When VO(PO4) (P4/n) is calculated with r²SCAN+rVV10, the average net Bader charge per V atom is 2.37 e, the average net Bader charge per P atom is 3.89 e and the average net Bader charge per O atom is -1.25 e.
We ran r²SCAN+D3(BJ) on OsHBr$_6$ (C2/m, No. 12) (at p = 4 GPa) and found that its net spin moment is 0.00 μB per atom.
When VMoO5 (Cm) (at 600 K) is calculated with r²SCAN+U, the median mean free path (MFP) of heat-conducting phonons is 12 nm, the median speed of heat-carrying phonons is 3.3 km/s and the κ-weighted median phonon relaxation time is 3.0 ps.
We ran r²SCAN with HSE06 band edges on Cl incorporated on the O sublattice in alpha-SrSiO$_3$ (C2/c, No. 15) (Wyckoff position 8f (0.22, 0.41, 0.38)) and found that its ZPL (h⁺ capture at q = -1) is 4.15 eV, its relaxation energy E$_{rel}$ (hole capture, initial charge -1) is 1.66 eV, its mean phonon energy ħω for hole capture at q = -1 is 61 meV, its Huang–Rhys factor (lower bound) for hole capture in the -1 charge state is 27.3, its classical activation barrier to radiationless hole capture at a centre of charge -1 is 0.93 eV and its emission peak energy for radiative hole capture in charge state -1 is 2.49 eV.